Calculated properties

junction between PbSnO3 and KTaxSb1−xO3 (x = 0.75) on NdScO3(001) by a dielectric-dependent hybrid+SOC (remark: this method failed a lab check: barrier for electrons) → electron barrier from the first layer into the second layer 0.197 eV